DFT results

When BaAlH5 (Pna21, no. 33) (300 K) is calculated with DFT-r2SCAN, the median free path (heat carriers) is 27 nm, the median speed (heat carriers) is 2.3 km/s and the median lifetime (heat carriers) is 12 ps.
When KLi6BiO6 (R-3m, no. 166) (300 K) is calculated with DFT-r2SCAN, the median free path (heat carriers) is 46 nm, the median speed (heat carriers) is 3.1 km/s and the median lifetime (heat carriers) is 16 ps.